corundum-type Ta₂Mg₄O₉ (P3̄c1, no. 165) by r2SCAN meta-GGA -> average linear thermal expansion coefficient at 300 K 8.3 ×10⁻⁶ K⁻¹, average linear thermal expansion coefficient between 300 and 1000 K 10.0 ×10⁻⁶ K⁻¹, full-QHA average linear expansion coefficient α at 300 K 8.5 ×10⁻⁶ K⁻¹, Grüneisen parameter γ at 300 K 1.38, thermal pressure coefficient at 300 K 3.9 MPa/K, zero-point lattice expansion ΔV/V 0.87 % of volume
η-Cu₂Ti₄O by r2SCAN meta-GGA -> average linear thermal expansion coefficient at 300 K 8.7 ×10⁻⁶ K⁻¹, average linear thermal expansion coefficient between 300 and 1000 K 9.6 ×10⁻⁶ K⁻¹, full-QHA average linear expansion coefficient α at 300 K 9.0 ×10⁻⁶ K⁻¹, Grüneisen parameter γ at 300 K 1.51, thermal pressure coefficient at 300 K 4.2 MPa/K, zero-point lattice expansion ΔV/V 0.57 % of volume